Compound; Space group; Functional; Remark; Result
ZrH; R-3, no. 148; r2SCAN; -; volume of the conventional unit cell (hexagonal axes, 48 atoms) 598.6 Å³
Ba3Mg3SbAs2H3; R3, no. 146; HSEsol; -; unit cell volume (hexagonal axes, Z = 3) 815.2 Å³
Cu2HfS3; P21/m, no. 11; PET-MAD-S 1.6 (machine-learned potential); -; "unit-cell volume 228.6 Å³; number of atoms in the cell 12"
In3GaAl3N7; R3m; HSE06; -; "volume of the unit cell (hexagonal axes) 531.3 Å³; number of formula units Z 3"
KNa2BN2; I4/mmm; r2SCAN; -; "conventional cell volume (Z = 2) 180.8 Å³; volume per atom 15.07 Å³"
BaZnO2; P3121, no. 152; MACE-MPA-0 (machine-learned potential); -; "volume of the unit cell 211.7 Å³; number of atoms in the cell 12"
Ba3SrTi3GeO12; P21, no. 4; r2SCAN; -; cell volume (40 atoms) 495.2 Å³
La2AgF8; C2/m; PBEsol; -; unit cell volume (Z = 2) 367.4 Å³
LiSc3Al3Si2; Amm2, no. 38; PBE; -; cell volume V (Z = 2) 317.9 Å³
NH4CuF3; Fdd2; r2SCAN+U; -; "cell volume (Z = 16) 1256 Å³; volume per atom 8.720 Å³"
ZrSH2; R3m, no. 160; MACE-MPA-0 (machine-learned potential); -; volume of the unit cell (hexagonal axes, 12 atoms) 134.8 Å³
TeI4F2; I4/mmm; rev-vdW-DF2; -; cell volume (Z = 2) 477.5 Å³
Zr4Al5B3; P-6m2, no. 187; HSE06; -; conventional cell volume (Z = 1) 180.9 Å³
Zn3BeTe4; P-43m, no. 215; r2SCAN+rVV10; -; "unit-cell volume 213.0 Å³; number of atoms in the cell 8"
LiYSn; P63mc, no. 186; PBE; -; "volume of the conventional unit cell 139.9 Å³; number of formula units Z 2; volume per atom 23.31 Å³"
Mg2Hg3STe4; Cm, no. 8; PET-MAD-S 1.6 (machine-learned potential); -; "unit cell volume 648.8 Å³; number of formula units Z 2"
GdMg5; F-43m, no. 216; r2SCAN; -; "volume of the unit cell 597.8 Å³; number of formula units Z 4"
CeThOsIr; Amm2, no. 38; r2SCAN; -; "unit cell volume 179.0 Å³; number of atoms in the cell 8"
C6H21GaN3P; Cc; HSE06+D3(BJ); doubtful: the cell isn't fully relaxed; "unit-cell volume (Z = 4) 1130 Å³; volume per atom 8.829 Å³"
CdTaN2; I41/amd, no. 141; PET-MAD-S 1.6 (machine-learned potential); -; cell volume V (16 atoms) 188.5 Å³
KCaNb2O6; Cmmm, no. 65; PBEsol; -; "unit cell volume 250.4 Å³; number of atoms in the cell 20"
YNb3Al8; R3m, no. 160; LDA; -; unit cell volume (hexagonal axes, Z = 3) 586.6 Å³
NZP-type RbTi2(PO4)3; -; PBE+D3; -; "cell volume (hexagonal axes) 1441 Å³; number of atoms in the cell 108"
Ge3S2Se; P-3m1, no. 164; PBEsol; -; "volume of the unit cell 237.5 Å³; number of formula units Z 2"
BaTiN2; P4/nmm, no. 129; PBEsol; -; cell volume (8 atoms) 124.4 Å³
PtCu; P-6m2, no. 187; r2SCAN; -; conventional cell volume (2 atoms) 27.33 Å³
LuNbO4; P4/nbm; HSE06; -; volume of the unit cell (Z = 2) 141.3 Å³
MnGa3Al4O12; P-1; r2SCAN+U; -; unit cell volume (Z = 2) 366.0 Å³
V5Ru; Cmmm; SG4; -; unit cell volume (12 atoms) 155.3 Å³
Hf2V3Ni; R-3m, no. 166; optB88-vdW; -; "unit cell volume (hexagonal axes, 18 atoms) 280.0 Å³; volume per atom 15.55 Å³"
AgTaSeS2; Cmcm, no. 63; r2SCAN; -; volume of the unit cell (Z = 4) 400.0 Å³
InAlMo2O8; P-3m1, no. 164; r2SCAN; -; "unit cell volume 194.0 Å³; number of formula units Z 1; volume per atom 16.17 Å³"